crystal & space group & case & method & phonon thermal conductivity in the a direction inside one 100 nm grain [W/mK] & intragrain lattice thermal conductivity along b for a grain size of 100 nm [W/mK] & lattice thermal conductivity κL of an individual 100 nm crystallite along the c axis [W/mK] \\
\hline
Ta2La2SrN6 & I4/mmm, tetragonal & at a temperature of 600 K & r2SCAN meta-GGA & 3.1 & 3.1 & 1.2 \\
scandium vanadate & Cmcm, orthorhombic & at a temperature of 600 K & r2SCAN meta-GGA & 4.9 & 2.9 & 4.4 \\
SrGeB2O6 & R-3, rhombohedral & at a temperature of 300 K & r2SCAN meta-GGA & 7.3 & 7.3 & 3.8 \\
calcium metagermanate wollastonite & P-1, triclinic & at a temperature of 300 K & r2SCAN meta-GGA & 2.1 & 2.1 & 1.8 \\